Computed values

CaCsP (space group P4/nmm, tetragonal) by DFT (LDA) => cell volume (Z = 2) 192.0 Å³
SrPbSeO6 (space group P312) by optB86b-vdW => cell volume 130.6 Å³, number of formula units Z 1
Bi₂Be₂Na (space group I4/mmm, tetragonal) by DFT-r2SCAN => cell volume 233.8 Å³, number of formula units Z 2, volume per atom 23.38 Å³
AlGa₃PSb₃ (space group Cm, monoclinic) by MACE-MPA-0 (machine-learned potential) => cell volume 436.7 Å³, number of formula units Z 2
TiTaNb₂Si₂ (space group Immm, orthorhombic) by DFT-r2SCAN => cell volume 193.8 Å³, number of atoms in the cell 12
CdSnSTe (space group P21/m) by DFT-PBEsol => cell volume (Z = 2) 201.2 Å³
MgPbO₃ (space group R3̄, rhombohedral) by DFT-r2SCAN => cell volume (hexagonal axes) 366.0 Å³, number of atoms in the cell 30, volume per atom 12.20 Å³
SnGa₂MgO₆ (space group P3̄m1, trigonal) by r2SCAN+D3(BJ) => cell volume (10 atoms) 115.4 Å³
Au3SnBi2 (space group Fmmm) by MACE-MPA-0 (machine-learned potential) => cell volume (24 atoms) 616.4 Å³
AlCuAuNi (space group F4̄3m, cubic) by PET-OMat-S (machine-learned potential) => cell volume 218.5 Å³, number of atoms in the cell 16
Na₅BiP₄O₁₄ (space group P1̄, triclinic) by DFT-r2SCAN => cell volume (Z = 2) 606.7 Å³
PdLiH (space group P4/mmm, tetragonal) by DFT-r2SCAN => cell volume 29.91 Å³, number of atoms in the cell 3
W₁₈HgS₃₅ (space group P3m1, trigonal) by vdW-DF3-opt2 => cell volume (Z = 1) 968.2 Å³, volume per atom 17.93 Å³
Nb₂CdO₆ (space group Pbcn, orthorhombic) by DFT-r2SCAN => cell volume (36 atoms) 448.6 Å³, volume per atom 12.46 Å³
α-CdSO₄ by PET-MAD (a learned potential that was trained on r2SCAN), at its own relaxed structure and not DFT's => cell volume (Z = 2) 147.1 Å³, volume per atom 12.26 Å³
CuAgCdMg (space group F222, orthorhombic) by DFT-PBEsol => cell volume 263.6 Å³, number of atoms in the cell 16
NaScW2O8 (space group P-3m1) by DFT-r2SCAN => cell volume 187.3 Å³, number of atoms in the cell 12
NiCoFe₁₀ (space group P1̄, triclinic) by DFT-HSE06 => cell volume 145.1 Å³, number of atoms in the cell 12
ferruccite (NaBF₄) by vdW-DF2 => cell volume (Z = 4) 291.8 Å³
MoSnS₄ (space group P2/m, monoclinic) by rev-vdW-DF2 => cell volume (Z = 1) 123.9 Å³
Sn₄BiSe₇ (space group Cm, monoclinic) by r2SCAN+rVV10 => cell volume (24 atoms) 659.3 Å³
Al₃Ga₃Au₂ (space group P4̄m2, tetragonal) by PET-MAD-S 1.6 (machine-learned potential) => cell volume 128.5 Å³, number of formula units Z 1, volume per atom 16.06 Å³
AlNbP₂O₁₂S (space group Cc, monoclinic) by DFT-r2SCAN => cell volume 901.7 Å³, number of formula units Z 4
BiCdBaF (space group P4/nmm, tetragonal) by DFT-r2SCAN => cell volume 215.8 Å³, number of formula units Z 2, volume per atom 26.98 Å³